DFT results

Q: What does r2SCAN meta-GGA give for wurtzite MgS (P63mc) (remark: signs depend on the cell's orientation)?
A: The electrons' part of the Pockels coefficient (r33) is 0.15 pm/V, the electrons' part of the Pockels coefficient (r13) is 0.16 pm/V and the electrons' part of the Pockels coefficient (r51) is 0.16 pm/V.

Task: estimate the r2SCAN and r2SCAN+rVV10 result for C24H20BCs (I-42m) (remark: signs depend on the cell's orientation).
Answer: electrons' part of the Pockels coefficient (r41) -0.35 pm/V and electrons' part of the Pockels coefficient (r63) -0.34 pm/V

Q: What does r2SCAN meta-GGA give for MgGeAs2 (I-42d) (remark: signs depend on the cell's orientation)?
A: The electrons' part of the Pockels coefficient (r63) is -5.38 pm/V and the electrons' part of the Pockels coefficient (r41) is -4.91 pm/V.

Task: estimate the r2SCAN meta-GGA result for gamma-P3N5 (remark: signs depend on the cell's orientation).
Answer: electrons' part of the Pockels coefficient (r33) 1.16 pm/V, electrons' part of the Pockels coefficient (r23) 0.63 pm/V, electrons' part of the Pockels coefficient (r42) 0.68 pm/V, electrons' part of the Pockels coefficient (r51) -0.33 pm/V and electrons' part of the Pockels coefficient (r13) -0.27 pm/V